First-principles data

With DFT (r2SCAN), we obtain for SrCaMg2 in Fm-3m a volume of the unit cell of 545.8 Å³ and a number of formula units Z of 4.
Calculations on CaLa2Rh4Ge3 in P-4m2 with DFT (r2SCAN) yield a volume of the unit cell of 196.5 Å³ and a number of formula units Z of 1.
With DFT (PBEsol), we obtain for FeNi3 in No. 47 a volume of the unit cell (4 atoms) of 42.33 Å³.
With r²SCAN+rVV10, we obtain for BaAgSeF in No. 129 a volume of the unit cell of 175.9 Å³, a number of formula units Z of 2 and a volume per atom of 21.99 Å³.
With WC, we obtain for orthorhombic InS a volume of the unit cell (8 atoms) of 183.8 Å³.
With DFT (PBEsol), we obtain for TaSb2 in No. 12 a volume of the unit cell of 265.8 Å³, a number of formula units Z of 4 and a volume per atom of 22.15 Å³.
Calculations on LiCuMn5Te8 in P3m1 with DFT (r2SCAN) yield a volume of the unit cell of 388.1 Å³, a number of atoms in the cell of 15 and a volume per atom of 25.87 Å³.
With vdW-DF3-opt2, we obtain for RhY2Si in No. 38 a volume of the unit cell of 171.8 Å³ and a number of atoms in the cell of 8.
With DFT (r2SCAN), we obtain for Hg2GeSnBi4 in No. 82 a volume of the unit cell of 588.8 Å³ and a number of formula units Z of 2.
With rev-vdW-DF2, we obtain for NbSnS4 in P-3m1 a volume of the unit cell of 125.9 Å³ and a number of formula units Z of 1.
Calculations on AlGa2InSb4 in No. 8 with PET-OMAD-S (machine-learned potential) yield a volume of the unit cell of 481.9 Å³, a number of formula units Z of 2 and a volume per atom of 30.12 Å³.
Calculations on In3Zn4N5F2 in No. 119 with r²SCAN+rVV10 yield a volume of the unit cell of 386.1 Å³ and a number of formula units Z of 2.